Ta4GaSi [I422] by DFT-r2SCAN → cell volume V (Z = 2) 196.7 Å³, volume per atom 16.39 Å³
GdY3V4O16 [C222] by PBE+U → cell volume V (48 atoms) 666.7 Å³